{"formula": "Nb2F5", "sg": "#229", "xc": "r2SCAN", "frequency of the highest phonon mode [cm⁻¹]": 615, "phonon band center [cm⁻¹]": 298, "Debye temperature θ_D from the average phonon frequency [K]": 571, "largest gap in the vibrational density of states (VDOS) [cm⁻¹]": 49, "zero-point energy (ZPE) [meV/atom]": 55.4, "constant-volume specific heat (Cv, 298 K) [J g⁻¹ K⁻¹]": 0.513}
{"formula": "SrSn2Cl6·5H2O", "sg": "C2/c", "xc": "r2SCAN+rVV10", "frequency of the highest phonon mode [cm⁻¹]": 3693, "zone-center wavenumber ν_LO of the highest longitudinal mode [cm⁻¹]": 3693, "phonon band center [cm⁻¹]": 807, "Debye temperature θ_D from the average phonon frequency [K]": 1548, "largest gap in the vibrational density of states (VDOS) [cm⁻¹]": 1904, "zero-point energy (ZPE) [meV/atom]": 150.1}
{"formula": "NiPt3Si4", "sg": "P21/m", "xc": "r2SCAN", "frequency of the highest phonon mode [cm⁻¹]": 448, "phonon band center [cm⁻¹]": 216, "Debye temperature θ_D from the average phonon frequency [K]": 415, "largest gap in the vibrational density of states (VDOS) [cm⁻¹]": 7, "zero-point energy (ZPE) [meV/atom]": 40.3, "constant-volume specific heat (Cv, 298 K) [J g⁻¹ K⁻¹]": 0.237}
{"formula": "BeCdSn2As4", "sg": "#121", "xc": "r2SCAN+rVV10", "frequency of the highest phonon mode [cm⁻¹]": 508, "zone-center wavenumber ν_LO of the highest longitudinal mode [cm⁻¹]": 498, "phonon band center [cm⁻¹]": 191, "Debye temperature θ_D from the average phonon frequency [K]": 365, "largest gap in the vibrational density of states (VDOS) [cm⁻¹]": 202, "zero-point energy (ZPE) [meV/atom]": 35.4}
{"formula": "NaTlAc2Te4", "sg": "#10", "xc": "r2SCAN+rVV10", "frequency of the highest phonon mode [cm⁻¹]": 148, "zone-center wavenumber ν_LO of the highest longitudinal mode [cm⁻¹]": 148, "phonon band center [cm⁻¹]": 80, "Debye temperature θ_D from the average phonon frequency [K]": 154, "largest gap in the vibrational density of states (VDOS) [cm⁻¹]": 0, "zero-point energy (ZPE) [meV/atom]": 14.9}
{"formula": "KAsO3", "sg": "#19", "xc": "r2SCAN", "frequency of the highest phonon mode [cm⁻¹]": 987, "zone-center wavenumber ν_LO of the highest longitudinal mode [cm⁻¹]": 987, "phonon band center [cm⁻¹]": 346, "Debye temperature θ_D from the average phonon frequency [K]": 664, "largest gap in the vibrational density of states (VDOS) [cm⁻¹]": 97, "zero-point energy (ZPE) [meV/atom]": 64.4}
{"formula": "NiV(BO3)2", "sg": "#2", "xc": "r2SCAN+U", "frequency of the highest phonon mode [cm⁻¹]": 1376, "zone-center wavenumber ν_LO of the highest longitudinal mode [cm⁻¹]": 1376, "phonon band center [cm⁻¹]": 547, "Debye temperature θ_D from the average phonon frequency [K]": 1049, "largest gap in the vibrational density of states (VDOS) [cm⁻¹]": 205, "zero-point energy (ZPE) [meV/atom]": 101.7}
{"formula": "beta-KCeF4", "xc": "r2SCAN+U", "frequency of the highest phonon mode [cm⁻¹]": 418, "zone-center wavenumber ν_LO of the highest longitudinal mode [cm⁻¹]": 416, "phonon band center [cm⁻¹]": 216, "Debye temperature θ_D from the average phonon frequency [K]": 414, "largest gap in the vibrational density of states (VDOS) [cm⁻¹]": 0, "zero-point energy (ZPE) [meV/atom]": 40.1}
{"formula": "PaCl5", "sg": "#15", "xc": "r2SCAN+rVV10", "frequency of the highest phonon mode [cm⁻¹]": 383, "zone-center wavenumber ν_LO of the highest longitudinal mode [cm⁻¹]": 382, "phonon band center [cm⁻¹]": 158, "Debye temperature θ_D from the average phonon frequency [K]": 302, "largest gap in the vibrational density of states (VDOS) [cm⁻¹]": 53, "zero-point energy (ZPE) [meV/atom]": 29.3}
{"formula": "ScMnGe", "sg": "P-62m", "xc": "r2SCAN", "frequency of the highest phonon mode [cm⁻¹]": 280, "phonon band center [cm⁻¹]": 182, "Debye temperature θ_D from the average phonon frequency [K]": 349, "largest gap in the vibrational density of states (VDOS) [cm⁻¹]": 0, "zero-point energy (ZPE) [meV/atom]": 33.8, "constant-volume specific heat (Cv, 298 K) [J g⁻¹ K⁻¹]": 0.405}
{"formula": "YSc5N6", "sg": "#12", "xc": "r2SCAN", "frequency of the highest phonon mode [cm⁻¹]": 673, "zone-center wavenumber ν_LO of the highest longitudinal mode [cm⁻¹]": 647, "phonon band center [cm⁻¹]": 360, "Debye temperature θ_D from the average phonon frequency [K]": 691, "largest gap in the vibrational density of states (VDOS) [cm⁻¹]": 0, "zero-point energy (ZPE) [meV/atom]": 67.0}
{"formula": "YAgTe2", "sg": "#113", "xc": "r2SCAN+rVV10", "frequency of the highest phonon mode [cm⁻¹]": 197, "zone-center wavenumber ν_LO of the highest longitudinal mode [cm⁻¹]": 197, "phonon band center [cm⁻¹]": 100, "Debye temperature θ_D from the average phonon frequency [K]": 192, "largest gap in the vibrational density of states (VDOS) [cm⁻¹]": 0, "zero-point energy (ZPE) [meV/atom]": 18.6}
{"formula": "orthoferrite SmFeO3", "sg": "Pnma", "xc": "r2SCAN+U", "frequency of the highest phonon mode [cm⁻¹]": 656, "phonon band center [cm⁻¹]": 323, "Debye temperature θ_D from the average phonon frequency [K]": 620, "largest gap in the vibrational density of states (VDOS) [cm⁻¹]": 53, "zero-point energy (ZPE) [meV/atom]": 60.1, "constant-volume specific heat (Cv, 298 K) [J g⁻¹ K⁻¹]": 0.393}
{"formula": "RhO(OH)", "sg": "#31", "xc": "r2SCAN", "frequency of the highest phonon mode [cm⁻¹]": 2164, "zone-center wavenumber ν_LO of the highest longitudinal mode [cm⁻¹]": 2164, "phonon band center [cm⁻¹]": 712, "Debye temperature θ_D from the average phonon frequency [K]": 1366, "largest gap in the vibrational density of states (VDOS) [cm⁻¹]": 629, "zero-point energy (ZPE) [meV/atom]": 132.4}
{"formula": "ZnC6H2O4N2·2H2O", "sg": "#2", "xc": "r2SCAN+rVV10", "frequency of the highest phonon mode [cm⁻¹]": 3450, "zone-center wavenumber ν_LO of the highest longitudinal mode [cm⁻¹]": 3450, "phonon band center [cm⁻¹]": 956, "Debye temperature θ_D from the average phonon frequency [K]": 1835, "largest gap in the vibrational density of states (VDOS) [cm⁻¹]": 1470, "zero-point energy (ZPE) [meV/atom]": 177.9}
{"formula": "YBi2IrO8", "sg": "#65", "xc": "r2SCAN", "remark": "has imaginary modes; may be too low, without LO-TO splitting", "frequency of the highest phonon mode [cm⁻¹]": 639}
{"formula": "anticotunnite Li2S", "xc": "r2SCAN", "frequency of the highest phonon mode [cm⁻¹]": 499, "zone-center wavenumber ν_LO of the highest longitudinal mode [cm⁻¹]": 499, "phonon band center [cm⁻¹]": 281, "Debye temperature θ_D from the average phonon frequency [K]": 539, "largest gap in the vibrational density of states (VDOS) [cm⁻¹]": 7, "zero-point energy (ZPE) [meV/atom]": 52.3}
{"formula": "Ba3BiO", "sg": "#221", "xc": "r2SCAN+rVV10", "frequency of the highest phonon mode [cm⁻¹]": 293, "phonon band center [cm⁻¹]": 107, "Debye temperature θ_D from the average phonon frequency [K]": 205, "largest gap in the vibrational density of states (VDOS) [cm⁻¹]": 46, "zero-point energy (ZPE) [meV/atom]": 19.8, "constant-volume specific heat (Cv, 298 K) [J g⁻¹ K⁻¹]": 0.190}
{"formula": "Sr2ZnAsP", "sg": "#36", "xc": "r2SCAN+rVV10", "frequency of the highest phonon mode [cm⁻¹]": 296, "zone-center wavenumber ν_LO of the highest longitudinal mode [cm⁻¹]": 296, "phonon band center [cm⁻¹]": 149, "Debye temperature θ_D from the average phonon frequency [K]": 285, "largest gap in the vibrational density of states (VDOS) [cm⁻¹]": 39, "zero-point energy (ZPE) [meV/atom]": 27.6}
{"formula": "Al10Ge2O19", "sg": "#36", "xc": "r2SCAN", "frequency of the highest phonon mode [cm⁻¹]": 1045, "zone-center wavenumber ν_LO of the highest longitudinal mode [cm⁻¹]": 1045, "phonon band center [cm⁻¹]": 484, "Debye temperature θ_D from the average phonon frequency [K]": 928, "largest gap in the vibrational density of states (VDOS) [cm⁻¹]": 46, "zero-point energy (ZPE) [meV/atom]": 90.0}
{"formula": "La3NiGaS7", "sg": "#173", "xc": "r2SCAN", "frequency of the highest phonon mode [cm⁻¹]": 386, "zone-center wavenumber ν_LO of the highest longitudinal mode [cm⁻¹]": 386, "phonon band center [cm⁻¹]": 187, "Debye temperature θ_D from the average phonon frequency [K]": 359, "largest gap in the vibrational density of states (VDOS) [cm⁻¹]": 31, "zero-point energy (ZPE) [meV/atom]": 34.8}
{"formula": "CaHg2", "sg": "#191", "xc": "r2SCAN", "frequency of the highest phonon mode [cm⁻¹]": 203, "phonon band center [cm⁻¹]": 88, "Debye temperature θ_D from the average phonon frequency [K]": 169, "largest gap in the vibrational density of states (VDOS) [cm⁻¹]": 0, "zero-point energy (ZPE) [meV/atom]": 16.4, "constant-volume specific heat (Cv, 298 K) [J g⁻¹ K⁻¹]": 0.166}
{"formula": "brownmillerite-type Sr2Fe2O5", "sg": "#46", "xc": "r2SCAN+U", "frequency of the highest phonon mode [cm⁻¹]": 704, "zone-center wavenumber ν_LO of the highest longitudinal mode [cm⁻¹]": 698, "phonon band center [cm⁻¹]": 303, "Debye temperature θ_D from the average phonon frequency [K]": 580, "largest gap in the vibrational density of states (VDOS) [cm⁻¹]": 0, "zero-point energy (ZPE) [meV/atom]": 56.3}
{"formula": "BaSrAs2", "sg": "#189", "xc": "r2SCAN+rVV10", "frequency of the highest phonon mode [cm⁻¹]": 239, "phonon band center [cm⁻¹]": 115, "Debye temperature θ_D from the average phonon frequency [K]": 221, "largest gap in the vibrational density of states (VDOS) [cm⁻¹]": 31, "zero-point energy (ZPE) [meV/atom]": 21.4, "constant-volume specific heat (Cv, 298 K) [J g⁻¹ K⁻¹]": 0.258}